Co2O7Pa2 (space group Fd-3m) was studied in r2SCAN+U, where its density equals 8.26 g/cm³ and its energy above competing phases equals 145 meV/atom. Rh2SbTe2 (space group P63/mmc) was studied in r2SCAN+rVV10, where its density equals 8.76 g/cm³, its energy above competing phases equals 45 meV/atom, its cohesive energy equals 4.35 eV/atom and its states at Fermi level equals 0.40 per eV per atom. In experiments on ClGaTe (phase not stated), the density is 4.17 g/cm³. ClGaTe (space group Pnnm) was studied in r2SCAN+D4, where its density equals 4.44 g/cm³ and its energy above competing phases equals -54 meV/atom. NiPSi (space group P2_13) was studied in r2SCAN, where its density equals 4.67 g/cm³, its cohesive energy equals 4.37 eV/atom and its states at Fermi level equals 0.588 per eV per atom. Within r2SCAN+rVV10, TaO2(ClO2) (space group Pm) is found to have a density of 5.40 g/cm³, an energy above competing phases of 232 meV/atom and a cohesive energy of 5.15 eV/atom. Within r2SCAN+rVV10, CNb6Zr (space group I4/mmm) is found to have a density of 8.07 g/cm³, an energy above competing phases of 47 meV/atom, a cohesive energy of 7.01 eV/atom and a states at Fermi level of 1.01 per eV per atom. Experimentally, Cl3Sc (R-3) has a density of 2.39 g/cm³ (rhombohedral, 298 K, X-ray density). Cl3Sc (space group R-3) was studied in rev-vdW-DF2, where its density equals 2.45 g/cm³ and its energy above competing phases equals -368 meV/atom. Within r2SCAN+rVV10, Br3GaLi (space group P2_1/m) is found to have a density of 3.97 g/cm³, an energy above competing phases of -19 meV/atom and a cohesive energy of 3.05 eV/atom. Within PBEsol, La2LuO6Sc (space group Pm) is found to have a density of 6.161 g/cm³, a mean distance to the nearest neighbour of 2.123 Å, a lattice constant a of 6.227 Å, a lattice constant b of 4.005 Å, a lattice constant c of 6.652 Å and a β of the conventional cell of 105.2 °. Within r2SCAN, CoKP (space group P4/nmm) is found to have a density of 2.90 g/cm³, a cohesive energy of 3.48 eV/atom and a states at Fermi level of 0.49 per eV per atom. SrCoRhSi2 (space group P4/nmm) (no spin) was studied in r2SCAN, where its density equals 5.85 g/cm³, its cohesive energy equals 4.96 eV/atom and its states at Fermi level equals 0.43 per eV per atom. Within r2SCAN+rVV10, Cs3O18Sb5Zn4 (space group P-1) is found to have a density of 5.55 g/cm³ and a cohesive energy of 4.17 eV/atom. AgBa2Pt (space group Pmn2_1) was studied in r2SCAN, where its density equals 7.42 g/cm³, its energy above competing phases equals 36 meV/atom, its cohesive energy equals 3.72 eV/atom and its states at Fermi level equals 0.62 per eV per atom. Within r2SCAN, CoAg8O (space group P4/nmm) is found to have a density of 9.84 g/cm³, a cohesive energy of 3.21 eV/atom and a states at Fermi level of 0.27 per eV per atom. B2CZr2 (space group P6_3/mmc) was studied in r2SCAN, where its density equals 6.28 g/cm³, its energy above competing phases equals 42 meV/atom, its cohesive energy equals 7.27 eV/atom and its states at Fermi level equals 0.10 per eV per atom. Within r2SCAN, Cl3Cu2K (space group Cmcm) is found to have a density of 3.20 g/cm³, an energy above competing phases of 29 meV/atom and a cohesive energy of 3.21 eV/atom.